Calculated properties

Calculations on orthorhombic Sc12Ni5Sn (space group Immm) with r2SCAN yield a magnetic moment per atom of 0.0 μB/atom.
Calculations on triclinic LaCuPuS4 (space group P-1) with r2SCAN yield a magnetic moment per atom of 0.7 μB/atom.
Calculations on K3NpO2F5 (space group I41/amd) with r²SCAN+U yield a magnetic moment per atom of 0.1 μB/atom.
With r2SCAN, we obtain for hexagonal SnNb3O6 (space group P63/mcm) a magnetic moment per atom of 0.0 μB/atom.